Rh₅MoMg₄ [P4/mmm] by r²SCAN -> absorptive part of the interband relative permittivity at 0.5 eV 82, absorptive part of the interband relative permittivity at 0.75 eV 38, absorptive part of the interband relative permittivity at 1 eV 27, absorptive part of the interband relative permittivity at 1.25 eV 28, absorptive part of the interband relative permittivity at 1.5 eV 24, absorptive part of the interband relative permittivity at 2 eV 18
Ca2Cu4GaSn3 [P-4m2] by r²SCAN -> unscreened Drude ħω_p 5.92 eV, minimum principal-axis bare plasma energy ħω_p,min 5.61 eV, lowest plasmon energy 12.95 eV, quasi-static Q_LSPR (−ε1/ε2) at 633 nm 0.92, αs (opaque sample) 34 %, VLT (10 nm film) 42 %
CoSrKBr₅ [C2/c] by r2SCAN+U+rVV10 -> energy separation to the next valence band of the same spin 0.00 eV
Pd₂Y₂Ge [C2/c] by r²SCAN -> EFG Vzz (Ge) -4.20 ×10²¹ V/m², (Vxx − Vyy)/Vzz at the Ge site 0.52, absolute value of the nuclear quadrupole coupling constant of germanium 19.9 MHz, highest nuclear quadrupole resonance frequency of germanium 3.25 MHz
L10 FePt [P4/mmm] by LDA -> lowest optical-branch frequency at the BZ center (negative for an imaginary mode) 171.6 cm⁻¹
Co₂VO₇P [Cm] by r2SCAN+U and HSE06 (remark: signs depend on the cell's orientation) -> piezoelectric constant d11 15.5 pC/N, piezoelectric constant d12 -3.9 pC/N, piezoelectric constant d13 -4.8 pC/N, piezoelectric constant d15 -21.0 pC/N, piezoelectric constant d24 3.7 pC/N, piezoelectric constant d26 13.1 pC/N
chalcopyrite ZnGeAs2 [I-42d], (101) surface by r²SCAN -> surface formation energy 0.8 J/m²
ReK₃ClF₆ [P4/mbm] by r²SCAN -> electron effective mass mn* (density of states) 16 m₀, NC (300 K) 1.6e+21 cm⁻³, gap to the next-higher conduction band in the same spin channel 0.00 eV, energy distance to the bottom of the conduction band of opposite spin 1.45 eV, effective mass (holes) 48 m₀, mdh* 27 m₀
InIrYb [Pnma] by r²SCAN -> G 34 GPa, modulus of elasticity 92 GPa
TiAl₃(112) deposited on AlSb(110) by r2SCAN+rVV10 with HSE06 band edges (remark: this method failed a lab check: a barrier's change between two metals on one substrate) -> barrier height ΦBn 0.828 eV, barrier height ΦBp 0.726 eV
Rh₂SrO₄ [Pnma] by r²SCAN -> G 87.0 GPa, modulus of elasticity 227 GPa, Poisson's ratio 0.30, density 7.38 g/cm³, bulk modulus B 190 GPa, universal anisotropy index A^U 0.24
Rb₂PoSe₄ [C2/m] by r2SCAN+rVV10 -> avg. Bader charge (Rb) 0.80 e, avg. Bader charge (Po) 0.49 e, avg. Bader charge (Se) -0.52 e
CuInUSe3 [Cmcm] by HSE06 -> calculated minimum direct energy gap 1.44 eV
ErAu2In [Fm-3m] by r²SCAN -> absorptive part of the interband relative permittivity at 0.5 eV 16, absorptive part of the interband relative permittivity at 0.75 eV 47, absorptive part of the interband relative permittivity at 1 eV 46, absorptive part of the interband relative permittivity at 1.25 eV 38, absorptive part of the interband relative permittivity at 1.5 eV 34, absorptive part of the interband relative permittivity at 2 eV 10
CuYSrSe₃ [Cmcm] by PBEsol -> volume per atom 23 Å³ per atom
PbHgNpCl6 [P-31c] by r2SCAN+rVV10 -> abs(m_spin) on Np (SOC) 2.75 μ_B, total spin moment M_spin with spin–orbit coupling (SOC) 2.87 μB per formula unit
Zn₄P₆N₁₂Te [I4̄3m] by r²SCAN -> bulk modulus B 167 GPa
BiAg₂AsS₄ [Imma] by r²SCAN -> occupied As 4s band centre relative to the VBM -10.73 eV, As 4p orbital occupancy per atom 2.5, S 3p orbital occupancy per atom 4.7, occupied S 3p band centre relative to the VBM -3.54 eV
CaCo2P2, (100) film, about 8 Å thick (on the ordered crystal's own axes), with Mg for the outermost Ca by PBEsol -> WF 4.4 eV
Sn₃Zn₄AuSr₂ [P4̄m2], neutral zinc-site vacancy (VZn) (site 3 of 3), 30-atom simulation cell by HSE06 -> density of electronic states g(E) within roughly 0.4 eV on either side of the Fermi level 0.297 states/eV per atom
PdRh₆Ru [P4/mmm] by r²SCAN -> N(EF) 1.12 per eV per atom
TiBi₂PbO₆ [R3] by HSE06 -> lowest optical-branch frequency at the BZ center (negative for an imaginary mode) 71.11 cm⁻¹
Sc₅BSe₄(101) surface [I4/m], terminated by half a layer of Sc over Se by r²SCAN -> surface formation energy 1.1 J/m²
Zn₃CdO₄ [P4̄m2] by vdW-DF2 -> volume per atom 14 Å³ per atom
delafossite CuAlO2 [R-3m], Mn on Cu's site, in the growth that favours it most by r2SCAN with HSE06 band edges -> midgap formation energy 2.00 eV
hafnon (hafnium silicate), silicon–hydrogen complex (Si_Hf–Hᵢ) by r²SCAN (remark: some electrons of Si_Hf–H_i(-3) may be the host's own) -> binding energy Eb (positive means attraction) for (Si_Hf-Hᵢ)′′′ from Si_Hf′′ + Hᵢ′ -0.11 eV
CrZnP₂O₇ [P1̄] by r2SCAN+U -> electron effective mass mn* (density of states) 0.53 m₀, NC (300 K) 9.7e+18 cm⁻³, gap to the next-higher conduction band in the same spin channel 0.33 eV, effective mass (holes) 36 m₀, mdh* 18 m₀, valence-band effective DOS at 300 K 1.9e+21 cm⁻³
La4Ga3Si [Pmm2] by r²SCAN -> volume dependence of the magnetic moment, ∂ln m/∂ln V 0.54, bulk modulus B 53.0 GPa
SnInRhRu [Pmmm] by r²SCAN -> absorptive part of the interband relative permittivity at 3 eV 12, absorptive part of the interband relative permittivity at 5 eV 7.5
SrGa2O4 [P21/c], interstitial H, in the growth that favours it most by r2SCAN with HSE06 band edges -> midgap formation energy 0.08 eV
PtSnHfS₆ [P3m1], lead substitutional on tin (PbSn), 1 of 4 replaced by r2SCAN+D3(BJ) -> energy of substitution 1.4 eV
amorphous MgAl2O4, Cl on O's site by HSE06 (remark: this method failed its lab check; a learned potential made the glass; the carrier often lies away from the defect) -> standard deviation of the (+1/0) charge transition level above the VBM across sites 0.31 eV, standard deviation of the (0/-1) charge transition level above the VBM across sites 0.58 eV, standard deviation of the (+1/-1) charge transition level above the VBM across sites 0.38 eV